First-principles data

## ordered Hf0.5Zr0.5O2 (space group #7), pair made of a substitutional magnesium impurity at the hafnium site and a substitutional magnesium impurity at the hafnium site, ordered alloy structure
hybrid DFT (HSE06) results
remark: the host may rearrange around Mg_Hf–Mg_Hf(-2)
total magnetic moment in charge state -2: 0 μB

## 2H-aluminum nitride, pair made of a substitutional titanium impurity at the aluminum site and a substitutional gallium impurity at the aluminum site
hybrid DFT (HSE06) results
total magnetic moment in charge state +1: 0 μB
total magnetic moment in charge state 0: 1 μB
total magnetic moment in charge state -1: 2 μB

## diamond cubic silicon, pair made of antimony at a substitutional site and platinum at a substitutional site
hybrid DFT (HSE06) results
total magnetic moment in charge state +1: 0 μB
total magnetic moment in charge state 0: 1 μB

## beta-silicon nitride, pair made of an oxygen interstitial and a silicon vacancy defect
hybrid DFT (HSE06) results
remark: v_Si–O_i(0) can rearrange into a lower defect; v_Si–O_i can rearrange into a lower defect
total magnetic moment in charge state 0: 2 μB

## hafnium oxide (space group #29), pair made of a substitutional titanium impurity at the hafnium site and a substitutional aluminum impurity at the hafnium site
hybrid DFT (HSE06) results
remark: the host may rearrange around Al_Hf–Ti_Hf(+1)
total magnetic moment in charge state +1: 2 μB

## zinc-blende gallium phosphide (space group #216), pair made of a substitutional sulfur impurity at the phosphorus site and a substitutional nitrogen impurity at the phosphorus site
hybrid DFT (HSE06) results
remark: the host may rearrange around N_P–S_P(-1)
total magnetic moment in charge state -1: 0 μB

## monoclinic zirconia, pair made of a substitutional chlorine impurity at the oxygen site and a substitutional aluminum impurity at the zirconium site
hybrid DFT (HSE06) results
remark: the host may rearrange around Al_Zr–Cl_O(+4)
total magnetic moment in charge state +4: 0 μB

## hexagonal boron nitride, pair made of a substitutional beryllium impurity at the boron site and boron on the nitrogen site
hybrid DFT (HSE06) results
remark: B_N–Be_B(+1) may not be converged
total magnetic moment in charge state +1: 0 μB